DFT results

La5GaTe8 in I-4, tetragonal
functional: r2SCAN+SOC
remark: The undoped crystal's own electrons and holes change the coefficient by 10 μV/K or more up to 10¹⁸ per cm³ at 900 K, and the second set's often at heavier doping and lower temperature too. Those values hang on the gap, and on giving electrons and holes the same relaxation time. r2SCAN usually makes a gap too narrow. HSE06 gives these bands a gap of 1.38 eV
Seebeck coefficient along a at zero doping and T = 600 K: 150 μV K⁻¹
Seebeck coefficient along a at zero doping and T = 900 K: 112 μV K⁻¹
undoped c-axis Seebeck coefficient at 600 K: -1021 μV K⁻¹
undoped c-axis Seebeck coefficient at 900 K: -699 μV K⁻¹